Computed values

Compound	Symmetry	System	Method	Remark	Result
fluor-topaz (Al₂SiO₄F₂)	-	(100) facet, outermost layer half a layer of O₂F₄, subsurface 2 Al, from the bulk band edges	r2SCAN	-	surface electron affinity 3.63 eV
cubic Rb₂ReCl₆(111)	Fm-3m, no. 225	5.7 Å film	HSE06	not the ground state	surface electron affinity 3.44 eV
triclinic C₂H₄CuN₈O₂(100)	P-1, no. 2	outermost layer H, subsurface 2 N, from the bulk band edges	r2SCAN+rVV10	-	surface electron affinity 5.52 eV
rhombohedral Pt₃PdSe₈	R-3m, no. 166	2D sheet, 1 layer	r2SCAN+D3(BJ)	-	surface electron affinity 4.83 eV
orthorhombic BeSnAsP(001)	I2₁2₁2₁, no. 24	outermost layer half a layer of As, subsurface BeSn, from the bulk band edges	r2SCAN	-	surface electron affinity 4.26 eV
Ge2Se3S	Cm	(40-1) surface, ending in Se over Se, from the bulk band edges	HSE06	-	surface electron affinity 4.29 eV
LiH2AsO4	Pna21	(010) surface, ending in Li over 2 O, from the bulk band edges	HSE06	-	surface electron affinity 2.59 eV
orthorhombic RbGd₂CuS₄(001)	Cmcm, no. 63	outermost layer RbCuS, subsurface S, from the bulk band edges	HSE06	-	surface electron affinity 2.72 eV
rhombohedral K₄HgP₂(11-20)	R-3m, no. 166	5.6 Å film	WC	-	surface electron affinity 0.44 eV
HfSSe	-	2D sheet, two layers, turned 180°, Se over Hf	PBE0@PBE	-	electron affinity 4.32 eV
monoclinic LaTaO₄ (lanthanum tantalate)	C2/c, no. 15	(11-1) facet, outermost layer O, subsurface La, from the bulk band edges	r2SCAN	-	surface electron affinity 0.86 eV
tetragonal MgMnGa₄Se₈(100)	P-4, no. 81	outermost layer Se, subsurface half a layer of Se and MnGa₂, from the bulk band edges	r2SCAN+rVV10	-	surface electron affinity 4.47 eV